With GW (G0W0 from HSE06), we obtain for rhombohedral AlAs3Ga3Sb [R3m] a calculated band gap of 1.15 eV.
Calculations on a random substitutional alloy of GaAs0.364P0.636 [F-43m] with HSE06 yield a calculated band gap of 2.13 eV.
With HSE06, we obtain for hexagonal AgPSr [P6_3/mmc] a calculated band gap of 0.89 eV.
With r²SCAN, we obtain for orthorhombic NiScSi [Pnma] a calculated band gap of 0.00 eV.
With r2SCAN+rVV10, we obtain for orthorhombic BiCa4FPb [Cmcm] a calculated band gap of 0.68 eV.
Calculations on Ti2N [P-31m] with r²SCAN yield a calculated band gap of 0.00 eV.
With HSE06, we obtain for SrTiSi3O9 [P-6c2] a calculated band gap of 5.02 eV.
Calculations on rhombohedral ordered ZnTe0.5Se0.5 [R3m] with G0W0 with spin-orbit coupling yield a calculated band gap of 1.63 eV. As measured, ZnTe0.5Se0.5 (alloy, F-43m) has a band gap of 2.3 eV.
With HISS, we obtain for bcc Ar a calculated band gap of 11.07 eV. In experiments on Ar (solid, Fm-3m), the band gap is 14.16 eV.
With r²SCAN, we obtain for trigonal Ca3Ge2O14Sc3Ta [P321] (fixed Ca3Sc3Si2TaO14 cell) a calculated band gap of 4.88 eV.
Calculations on MgPtIn [P-62m] with r²SCAN yield a calculated band gap of 0.00 eV.
Calculations on Cd2Be4Se3Te3 [P3m1] (+0.8% biaxial strain in the (0001) plane) with HSE06 yield a calculated band gap of 1.35 eV.